At the r2SCAN level, Y2PtZn5 (Cmcm) shows a nearest-neighbour Zn–Zn distance of 2.46 Å, a Pt–Zn nearest-neighbor distance of 2.52 Å, an Y–Zn nearest-neighbor distance of 2.97 Å and an Y–Pt nearest-neighbor distance of 3.01 Å. At the r2SCAN level, Sc2PdAl6 (P-3m1) shows a Pd–Al nearest-neighbor distance of 2.50 Å and a Sc–Al nearest-neighbor distance of 3.01 Å. At the r2SCAN+U level, TlNiMo2O8 (P-3m1) shows a Mo–O nearest-neighbor distance of 1.72 Å, a Ni–O nearest-neighbor distance of 2.03 Å and a Tl–O nearest-neighbor distance of 2.55 Å. According to r2SCAN, Nd3WO6(BO3) (P63) has a B–O nearest-neighbor distance of 1.37 Å, a W–O nearest-neighbor distance of 1.88 Å and a Nd–O nearest-neighbor distance of 2.35 Å. According to r2SCAN, tetragonal ordered Sr$_{0.25}$Ca$_{0.75}$Sn$_{3}$ (P4/mmm, tetragonal) has a Ca–Sn nearest-neighbor distance of 3.34 Å, a nearest-neighbour Sn–Sn distance of 3.35 Å and a Sr–Sn nearest-neighbor distance of 3.37 Å. At the r2SCAN+rVV10 level, monoclinic PuSmRb$_{2}$Te$_{4}$ (P2/m, monoclinic) shows a Sm–Te nearest-neighbor distance of 3.15 Å, a Pu–Te nearest-neighbor distance of 3.16 Å and a Rb–Te nearest-neighbor distance of 3.62 Å. At the r2SCAN level, tetragonal Ga$_{2}$IrRuLa (I$\bar{4}$m2, tetragonal) shows an Ir–Ga nearest-neighbor distance of 2.47 Å, a Ru–Ga nearest-neighbor distance of 2.47 Å and a La–Ru nearest-neighbor distance of 3.27 Å. According to r2SCAN, tetragonal Al$_{15}$AuCu$_{4}$La$_{5}$ (I4mm, tetragonal) has a Cu–Al nearest-neighbor distance of 2.43 Å, an Au–Al nearest-neighbor distance of 2.52 Å and a La–Al nearest-neighbor distance of 3.20 Å. According to r2SCAN, Pb2SiO4 (P-1) has a Si–O nearest-neighbor distance of 1.62 Å and a Pb–O nearest-neighbor distance of 2.20 Å. At the r2SCAN+rVV10 level, HoPaS4 (P2/m) shows a Pa–S nearest-neighbor distance of 2.60 Å and a Ho–S nearest-neighbor distance of 2.72 Å. At the r2SCAN+rVV10 level, orthorhombic BiCdPuSb (Pmmm, orthorhombic) shows a Cd–Bi nearest-neighbor distance of 3.24 Å and a Pu–Sb nearest-neighbor distance of 3.24 Å. At the r2SCAN level, rhombohedral VNaSe$_{2}$ (R$\bar{3}$m, rhombohedral) shows a V–Se nearest-neighbor distance of 2.60 Å and a Na–Se nearest-neighbor distance of 2.95 Å. At the r2SCAN level, GdRbCs2F6 (#225) shows a Gd–F nearest-neighbor distance of 2.21 Å, a Rb–F nearest-neighbor distance of 2.66 Å and a Cs–F nearest-neighbor distance of 3.45 Å. According to r2SCAN, NbPtB (Cmcm) has a nearest-neighbour B–B distance of 1.80 Å, a Pt–B nearest-neighbor distance of 2.30 Å and a Nb–B nearest-neighbor distance of 2.43 Å. At the r2SCAN level, orthorhombic Na$_{5}$AuO$_{5}$C (Pmm2, orthorhombic) shows a C–O nearest-neighbor distance of 1.29 Å, an Au–O nearest-neighbor distance of 2.00 Å and a Na–O nearest-neighbor distance of 2.22 Å. At the r2SCAN level, trigonal FrYSe$_{2}$O$_{8}$ (P$\bar{3}$, trigonal) shows a Se–O nearest-neighbor distance of 1.62 Å, an Y–O nearest-neighbor distance of 2.24 Å and a Fr–O nearest-neighbor distance of 3.32 Å. According to r2SCAN, monoclinic Cm$_{2}$O$_{2}$(SO$_{4}$) (C2/c, monoclinic) has a S–O nearest-neighbor distance of 1.47 Å and a d$_{NN}$(Cm–O) of 2.32 Å. At the r2SCAN level, orthorhombic Al$_{15}$Rh$_{7}$Ti$_{8}$ (Imm2, orthorhombic) shows a Rh–Al nearest-neighbor distance of 2.48 Å, a Ti–Rh nearest-neighbor distance of 2.54 Å and a Ti–Al nearest-neighbor distance of 2.58 Å. At the r2SCAN level, Mg6PdPt (R-3m) shows a nearest-neighbour Mg–Mg distance of 2.81 Å, a Mg–Pt nearest-neighbor distance of 2.83 Å and a Mg–Pd nearest-neighbor distance of 2.84 Å. At the r2SCAN+rVV10 level, In2TeCl (Pmmn) shows an In–Te nearest-neighbor distance of 2.98 Å and an In–Cl nearest-neighbor distance of 2.99 Å. At the r2SCAN level, tetragonal RuCuBa$_{2}$O$_{6}$ (I4/mmm, tetragonal) shows a Ru–O nearest-neighbor distance of 1.91 Å, a Cu–O nearest-neighbor distance of 1.97 Å and a Ba–O nearest-neighbor distance of 2.77 Å. According to r2SCAN, rhombohedral In$_{4}$YCaO$_{8}$ (R3m, rhombohedral) has an In–O nearest-neighbor distance of 2.18 Å, a Ca–O nearest-neighbor distance of 2.23 Å and an Y–O nearest-neighbor distance of 2.24 Å. At the r2SCAN level, hexagonal AuNb$_{4}$C$_{2}$Sb (P$\bar{6}$m2, hexagonal) shows a Nb–C nearest-neighbor distance of 2.19 Å, a Nb–Au nearest-neighbor distance of 2.89 Å and a Nb–Sb nearest-neighbor distance of 2.89 Å. At the r2SCAN level, orthorhombic AuRhMg$_{3}$ (Cmcm, orthorhombic) shows a Mg–Rh nearest-neighbor distance of 2.68 Å and a Mg–Au nearest-neighbor distance of 2.71 Å. According to r2SCAN+U, monoclinic Ra$_{2}$NiO$_{6}$H$_{6}$ (P2$_{1}$/c, monoclinic) has an O–H nearest-neighbor distance of 0.97 Å, a Ni–O nearest-neighbor distance of 2.09 Å and a Ra–O nearest-neighbor distance of 2.79 Å. At the r2SCAN+U level, RbCoCr2O8 (P-1) shows a Cr–O nearest-neighbor distance of 1.60 Å, a Co–O nearest-neighbor distance of 1.86 Å and a Rb–O nearest-neighbor distance of 3.03 Å. According to r2SCAN, rhombohedral BiLi$_{6}$RbO$_{6}$ (R$\bar{3}$m, rhombohedral) has a Li–O nearest-neighbor distance of 1.96 Å, a Bi–O nearest-neighbor distance of 2.13 Å and a Rb–Li nearest-neighbor distance of 3.03 Å. At the r2SCAN+rVV10 level, tetragonal CuTl$_{2}$CsCl$_{5}$ (I4/mcm, tetragonal) shows a Cu–Cl nearest-neighbor distance of 2.25 Å, a Tl–Cl nearest-neighbor distance of 3.12 Å and a Cs–Cl nearest-neighbor distance of 3.56 Å. At the r2SCAN+U level, orthorhombic Am$_{2}$CeO$_{4}$ (Pbam, orthorhombic) shows an Am–O nearest-neighbor distance of 2.32 Å and a Ce–O nearest-neighbor distance of 2.39 Å. At the r2SCAN level, tetragonal Rh$_{2}$YGe$_{2}$ (P4/nmm, tetragonal) shows a Rh–Ge nearest-neighbor distance of 2.40 Å and an Y–Rh nearest-neighbor distance of 3.18 Å. At the r2SCAN level, Ca3Ni7Sn2 (R-3m) shows a nearest-neighbour Ni–Ni distance of 2.44 Å, a Ni–Sn nearest-neighbor distance of 2.53 Å, a Ca–Ni nearest-neighbor distance of 3.00 Å and a Ca–Sn nearest-neighbor distance of 3.10 Å. According to r2SCAN, monoclinic ReY$_{3}$O$_{8}$ (P2$_{1}$/c, monoclinic) has a Re–O nearest-neighbor distance of 1.79 Å and an Y–O nearest-neighbor distance of 2.18 Å.